Simulation summary

* Hf$_4$RhIn in P4/mmm: PBEsol unit cell volume 119.5 Å³, number of formula units Z 1
* LiLa$_2$AgO$_2$Se$_2$ in P$\bar{4}$m2: r2SCAN conventional cell volume (Z = 1) 156.7 Å³, volume per atom 19.58 Å³
* SrPbO$_3$ in R$\bar{3}$: HSE06 unit cell volume (hexagonal axes) 473.1 Å³, number of atoms in the cell 30
* Cu3VS3Se in R3m: PBEsol cell volume V (hexagonal axes, Z = 3) 462.7 Å³, volume per atom 19.28 Å³
* FeNi$_4$ in I4/m: LDA conventional cell volume 102.4 Å³, number of atoms in the cell 10
* Bi2Te3 in P-3m1: r2SCAN+rVV10 cell volume (5 atoms) 178.3 Å³
* ordered Hf$_{0.5}$Zr$_{0.5}$N in P$\bar{3}$m1: PBEsol conventional cell volume 92.80 Å³, number of atoms in the cell 8, volume per atom 11.60 Å³
* MgIn$_2$Te$_4$ in I4/m: PBEsol unit cell volume 473.1 Å³, number of atoms in the cell 14
* Hf$_3$NiGe$_2$ in Pnma: MACE-MPA-0 (machine-learned potential) cell volume V 425.5 Å³, number of atoms in the cell 24
* K$_7$Pb$_8$ in R$\bar{3}$m: r2SCAN volume of the conventional unit cell (hexagonal axes, Z = 3) 1863 Å³, volume per atom 41.39 Å³
* NiMnWO$_6$ in P4$_2$nm: r2SCAN+U cell volume V 184.0 Å³, number of atoms in the cell 18, volume per atom 10.22 Å³
* ordered PtSn$_{0.5}$Ge$_{0.5}$Se in P2$_1$: PET-OMat-S (machine-learned potential) conventional cell volume (12 atoms) 243.0 Å³, volume per atom 20.25 Å³
* AlB$_3$N$_3$Sb in Pmm2: PBE+D3(BJ) conventional cell volume 145.0 Å³, number of atoms in the cell 8
* SrCdIn$_2$Ge in I4mm: r2SCAN unit-cell volume (10 atoms) 265.7 Å³, volume per atom 26.57 Å³
* Ruddlesden-Popper Ca$_4$Mn$_3$O$_{10}$: r2SCAN+U unit cell volume (68 atoms) 737.8 Å³
* Pb$_3$CdSe$_4$ in P4/mmm: MACE-MPA-0 (machine-learned potential) unit cell volume (Z = 1) 229.0 Å³